MnPd6Au2 (space group C2/m) | r²SCAN | formation energy: -0.22 eV per atom
Ce2PS (space group I41/amd) | r²SCAN | interband ε2 (0.5 eV): 20 | interband ε2 (0.75 eV): 17 | interband ε2 (1 eV): 9.3 | interband ε2 (1.25 eV): 6.9 | interband ε2 (1.5 eV): 3.9 | interband ε2 (2 eV): 4.6
glassy Ge40S40Ga15Sb5 | HSE (remark: a learned potential made the glass) | calculated gap without tail states: 1.74 eV
RhPt5 (space group C2/m) | PET-MAD-S 1.6 (machine-learned potential) | lowest optical phonon at the zone centre (negative if imaginary): 67.72 cm⁻¹
CsCuIBr6 (space group P1) | r2SCAN+rVV10 | electrons per atom (filled shells, Cs 5p): 6.0 | band centre from the valence band top (filled shells, Cs 5p): -6.87 eV | electrons per atom (filled shells, Cu 3d): 9.4 | band centre from the valence band top (filled shells, Cu 3d): -1.99 eV | electrons per atom (filled shells, I 5p): 4.2 | band centre from the valence band top (filled shells, I 5p): -3.68 eV
glassy HfO2-ZrO2-Al2O3 (24.1 mol% ZrO2 and 4.7 mol% Al2O3, balance HfO2) | r2SCAN+rVV10 (remark: a learned potential made the glass) | harmonic heat capacity (500 K): 0.372 J/(g K) | harmonic heat capacity (600 K): 0.385 J/(g K)
Li3Sm2YTe6 (space group C2/m) | r2SCAN+rVV10 | electron mass (along a): 0.36 m_e | electron mass (along b): 0.37 m_e | electron mass (normal to the ab plane): 0.46 m_e
Cs3Mn2Br8 (space group R-3m) | r2SCAN+U+rVV10 | mean Bader charge (Cs): 0.86 e | mean Bader charge (Mn): 1.32 e | mean Bader charge (Br): -0.65 e
praseodymium dititanate (space group P21) | r²SCAN | electron effective mass: 2.30 electron masses
Y4Pd3Cu (space group Pmm2) | r²SCAN | states at the Fermi level: 0.64 per eV per atom
TaAu2 (10-10) surface (space group P6/mmm) | r2SCAN+rVV10 | surface energy: 2.17 J/m²
Ni2Rh3Ir2 (space group P-1) | r²SCAN | plasma frequency: 4.67 eV | rms Fermi velocity: 2.89 ×10⁵ m/s | resistivity times mean free path: 7.36 ×10⁻¹⁶ Ω m² | lowest plasma frequency: 4.23 eV | highest plasma frequency: 4.99 eV | resistivity times mean free path along best axis: 6.55 ×10⁻¹⁶ Ω m²
V2Te3 (space group C2/m) | r2SCAN+rVV10 | cohesive energy: 4.02 eV/atom | density: 6.62 g/cm³ | formation energy with spin-orbit coupling: -0.539 eV/atom
Na3CrPu2Se6 (space group C2/m) | r²SCAN | energy above hull: 44 meV/atom | cohesive energy: 3.89 eV/atom | density: 5.99 g/cm³ | formation energy with spin-orbit coupling: -1.510 eV/atom
Cs2BaCl2Br2 (space group I4/mmm), cell parameters taken from Cs2PbCl2Br2 | r²SCAN | calculated band gap: 5.11 eV
CdInPS (space group R3m) | r2SCAN+rVV10 | volume: 25.3 Å³ per atom
LuInO3 (space group Pnma) | r²SCAN | mean Bader charge (Lu): 2.20 e | mean Bader charge (In): 1.95 e | mean Bader charge (O): -1.38 e
spinel nickel orthogermanate | r2SCAN+U | electron density of states mass: 0.34 m_e | effective density of conduction states at 300 K: 5e+18 per cm³ | distance to the next conduction band of its spin: 0.82 eV | hole mass: 2.9 m_e | hole density of states mass: 4.2 m_e | effective density of valence states at 300 K: 2.1e+20 per cm³
BaCu3Rh4O12 (space group Im-3) | r2SCAN+U | magnetic moment: 0.35 μB per atom
BaAu2SnSe4 (space group Ama2) | r2SCAN+rVV10 | electrons per atom (filled shells, Ba 5p): 6.0 | band centre from the valence band top (filled shells, Ba 5p): -13.83 eV | electrons per atom (filled shells, Au 5d): 9.7 | band centre from the valence band top (filled shells, Au 5d): -3.92 eV | electrons per atom (filled shells, Sn 5s): 1.3 | band centre from the valence band top (filled shells, Sn 5s): -8.82 eV
IrPTe (space group Pca21) | LDA | calculated smallest direct gap: 1.535 eV
Ac2Au3Al4Ge (space group P-4m2) | r²SCAN | unscreened plasma energy of free electrons: 4.35 eV | least unscreened plasma energy over polarisations: 3.08 eV | lowest plasmon: 13.02 eV | sunlight absorbed by an opaque piece: 40 % | daylight through a 10 nm film: 26 % | width of hyperbolic range: 0.00 eV
Ba2NF (space group R-3m), at 8 GPa | r2SCAN+D4 | lowest optical phonon at the zone centre (negative if imaginary): 77.05 cm⁻¹
TiN(001)/In0.5Ga0.5As(001) interface | HSE (remark: an idealized interface; the same calculation in r2SCAN failed its lab check on Si and Ge) | electron barrier: -0.26 eV | hole barrier: 0.89 eV